{"formula": "rhombohedral InGaTe₂", "sg": "R-3m", "xc": "DFT (PBEsol)", "volume of the unit cell (hexagonal axes) [Å³]": 321.7, "number of formula units Z": 3, "volume per atom [Å³]": 26.81}
{"formula": "orthorhombic lithium zirconium oxide (Li₂ZrO₃)", "sg": "Cmmm", "xc": "HSE06 hybrid DFT", "volume of the unit cell (Z = 2) [Å³]": 128.3}
{"formula": "rhombohedral LaRu₁₂B₆", "sg": "R-3m", "xc": "r2SCAN meta-GGA", "volume of the unit cell (hexagonal axes, 57 atoms) [Å³]": 711.8}
{"formula": "triclinic SrMoN₃", "sg": "P1", "xc": "r2SCAN meta-GGA", "volume of the unit cell [Å³]": 142.9, "number of formula units Z": 2, "volume per atom [Å³]": 14.29}
{"formula": "Ag7AuAlGeSb", "sg": "Cm", "xc": "HSE06 hybrid DFT", "volume of the unit cell [Å³]": 398.6, "number of atoms in the cell": 22}
{"formula": "tetragonal KCdSb", "sg": "P4/nmm", "xc": "DFT-LDA", "volume of the unit cell (Z = 2) [Å³]": 175.4, "volume per atom [Å³]": 29.23}
{"formula": "D023 ZrAl3", "sg": "I4/mmm", "xc": "r2SCAN meta-GGA", "volume of the unit cell (16 atoms) [Å³]": 275.2}
{"formula": "tetragonal thorium oxide sulfide (ThOS)", "sg": "P4/nmm", "xc": "r2SCAN meta-GGA", "volume of the unit cell [Å³]": 107.3, "number of formula units Z": 2}
{"formula": "Ti5Mo", "sg": "P4/mmm", "xc": "r²SCAN-L", "volume of the unit cell (6 atoms) [Å³]": 101.4}
{"formula": "tetragonal Ag₂CuPSe₄", "sg": "I-4", "xc": "MACE-MPA-0 (machine-learned potential)", "volume of the unit cell (16 atoms) [Å³]": 383.7}
{"formula": "monoclinic Cd₂I₃Cl₃", "sg": "C2", "xc": "DFT (PBEsol)", "remark": "doubtful", "volume of the unit cell (16 atoms) [Å³]": 674.3}
{"formula": "triclinic ferrous molybdate (FeMoO₄)", "sg": "P-1", "xc": "r2SCAN meta-GGA", "volume of the unit cell (24 atoms) [Å³]": 319.7}
{"formula": "rhombohedral Mg₆ZnS₇", "sg": "R-3m", "xc": "DFT (PBE)", "volume of the unit cell (hexagonal axes, Z = 3) [Å³]": 742.4, "volume per atom [Å³]": 17.68}
{"formula": "cubic Ag₇AsS₆", "sg": "P2₁3", "xc": "r²SCANh", "volume of the unit cell [Å³]": 1164, "number of formula units Z": 4}
{"formula": "hexagonal SrCuSb", "sg": "P6₃/mmc", "xc": "r2SCAN meta-GGA", "volume of the unit cell (Z = 2) [Å³]": 156.6}
{"formula": "trigonal ZnHgSSe", "sg": "P3m1", "xc": "Stillinger-Weber (force field)", "volume of the unit cell [Å³]": 96.04, "number of formula units Z": 1}